First-principles data

Sr8Bi3AsTe2 (C2), neutral tellurium vacancy (V_Te), Te-rich growth conditions by r²SCAN+rVV10 → E_form 4.5 eV
Y5Ag2In (I4/mcm), neutral O interstitial, 32-atom cell, from the pure elements by DFT-LDA (remark: doubtful: it includes the strain energy of another functional's geometry) → E_form -6.9 eV
Hf3PtS4Se4 (Cm), neutral S vacancy (site 1 of 4), 24-atom cell, from the pure elements by PET-OMAD-S+D3(BJ) (machine-learned potential) → E_form 2.3 eV
YMoC2 (Pnma), neutral yttrium vacancy (V_Y), Y-rich growth conditions by r2SCAN meta-GGA → E_form 5.2 eV
LaWBO6 (P2_1), neutral oxygen vacancy (V_O), O-rich growth conditions by r2SCAN meta-GGA → E_form 5.4 eV
MgLaAgSi2 (I-4m2), neutral silver vacancy (V_Ag), 25 atoms per supercell, pure elements as reference by PET-OMAD-S (machine-learned potential) → E_form 1.2 eV
Cs2As3 (Fmmm), neutral As interstitial, 30-atom cell, Cs-rich by r2SCAN meta-GGA → E_form 2.0 eV
SrV3O7 (Pmmn), neutral O vacancy, site 2b at 0.25 0.75 0.11, O-rich by r²SCAN+U → E_form 4.7 eV